| Crystal | Space group | Functional | Result |
|---|---|---|---|
| AgBi3Se5 | C2/m | r²SCAN+rVV10 | dNN(Ag–Se) 2.65 angstrom; dNN(Bi–Se) 2.73 angstrom |
| Sr2AgCuF8 | P-1 | r²SCAN+U | dNN(Cu–F) 1.90 angstrom; dNN(Ag–F) 2.09 angstrom; dNN(Sr–F) 2.45 angstrom |
| FePd5Ag2 | I4/mmm | r²SCAN | dNN(Fe–Pd) 2.69 angstrom; NN Pd–Pd separation 2.69 angstrom; NN Ag–Ag separation 2.81 angstrom |
| CsP7 | Pbcm | r²SCAN+rVV10 | NN P–P separation 2.14 angstrom; dNN(Cs–P) 3.60 angstrom |
| Ba2MnSnTe5 | Cmc21 | r²SCAN+rVV10 | dNN(Mn–Te) 2.71 angstrom; dNN(Sn–Te) 2.75 angstrom; dNN(Ba–Te) 3.41 angstrom |
| ZnZr8N4 | I4/m | r²SCAN | dNN(Zr–N) 2.23 angstrom; dNN(Zn–Zr) 3.11 angstrom |
| Zr2GaC | R3m | r²SCAN | dNN(Zr–C) 2.28 angstrom; dNN(Zr–Ga) 3.00 angstrom |
| Ag2Te | P4212 | r²SCAN+rVV10 | dNN(Ag–Te) 2.72 angstrom |
| Na2BaBr4 | Cmcm | r²SCAN+rVV10 | dNN(Na–Br) 2.84 angstrom; dNN(Ba–Br) 3.20 angstrom |
| Y3Co8Ga | R3m | r²SCAN | NN Co–Co separation 2.44 angstrom; dNN(Co–Ga) 2.77 angstrom; dNN(Y–Co) 2.79 angstrom |
| 12R-PbI2 | R-3m | r²SCAN+rVV10 | dNN(Pb–I) 3.24 angstrom |
| K2LiAlBi2 | Ibam | r²SCAN+rVV10 | dNN(Al–Bi) 2.82 angstrom; dNN(Li–Bi) 2.97 angstrom; dNN(K–Bi) 3.55 angstrom |
| Ca2SnTe3 | P-3m1 | r²SCAN+rVV10 | dNN(Ca–Te) 3.17 angstrom; dNN(Sn–Te) 3.19 angstrom |
| SrLaAuSn | F-43m | r²SCAN | dNN(La–Au) 3.39 angstrom; dNN(Sr–Au) 3.39 angstrom; dNN(Sr–Sn) 3.39 angstrom |
| HfRhBi | F-43m | r²SCAN | dNN(Hf–Rh) 2.76 angstrom; dNN(Rh–Bi) 2.76 angstrom |
| PbMgOsO6 | P312 | r²SCAN | dNN(Os–O) 1.86 angstrom; dNN(Mg–O) 2.04 angstrom; dNN(Pb–O) 2.45 angstrom |
| SrIn4Ga2 | Cmmm | r²SCAN | NN Ga–Ga separation 2.50 angstrom; dNN(In–Ga) 2.86 angstrom; dNN(Sr–Ga) 3.56 angstrom |
| KSn2I8 | C2/m | r²SCAN+rVV10 | dNN(Sn–I) 2.76 angstrom; dNN(K–I) 3.52 angstrom |
| C11H9F2N3O2 | P21 | r²SCAN+rVV10 | dNN(C–H) 1.08 angstrom; dNN(C–O) 1.22 angstrom; NN N–N separation 1.30 angstrom; dNN(C–N) 1.34 angstrom; dNN(C–F) 1.35 angstrom; NN C–C separation 1.38 angstrom |
| GdPd2O4 | I41/a | r²SCAN | dNN(Pd–O) 2.00 angstrom; dNN(Gd–O) 2.36 angstrom |
| TlMoO2(PO4) | Fddd | r²SCAN | dNN(P–O) 1.52 angstrom; dNN(Mo–O) 1.70 angstrom; dNN(Tl–O) 2.87 angstrom |
| Zr3NiPtCuAl3 | P-6 | r²SCAN | dNN(Ni–Al) 2.52 angstrom; dNN(Cu–Al) 2.58 angstrom; dNN(Pt–Al) 2.60 angstrom; dNN(Zr–Ni) 2.72 angstrom |
| La5Ir2Zn5 | C2/m | r²SCAN | dNN(Ir–Zn) 2.58 angstrom; NN Zn–Zn separation 2.70 angstrom; dNN(La–Ir) 2.88 angstrom; dNN(La–Zn) 3.05 angstrom |
| Ta2RhIrGe2 | Pm | r²SCAN | dNN(Rh–Ge) 2.56 angstrom; dNN(Ta–Rh) 2.57 angstrom; dNN(Ir–Ge) 2.58 angstrom |
| Sr2Mg4Zn3Ga | P-4m2 | r²SCAN | dNN(Mg–Zn) 2.70 angstrom; dNN(Mg–Ga) 2.72 angstrom; dNN(Sr–Mg) 3.54 angstrom |
| AgAlSnS4 | Imma | r²SCAN | dNN(Al–S) 2.45 angstrom; dNN(Ag–S) 2.46 angstrom; dNN(Sn–S) 2.56 angstrom |
| TaPdPt | Ama2 | r²SCAN | dNN(Ta–Pt) 2.70 angstrom; dNN(Pd–Pt) 2.73 angstrom |
| Li2Ni3TeO8 | C2/m | r²SCAN+U | dNN(Ni–O) 1.87 angstrom; dNN(Te–O) 1.92 angstrom; dNN(Li–O) 1.96 angstrom |
| Ti2FeNi | Fm-3m | r²SCAN | dNN(Ti–Fe) 2.59 angstrom; dNN(Ti–Ni) 2.59 angstrom |
| NiAl | P213 | r²SCAN | dNN(Ni–Al) 2.39 angstrom |
| Fe2(SeO4)3 | P21/c | r²SCAN+U | dNN(Se–O) 1.63 angstrom; dNN(Fe–O) 1.97 angstrom |
| Ti5GeSi2 | I4/mcm | r²SCAN | NN Si–Si separation 2.41 angstrom; dNN(Ti–Si) 2.56 angstrom; dNN(Ti–Ge) 2.71 angstrom |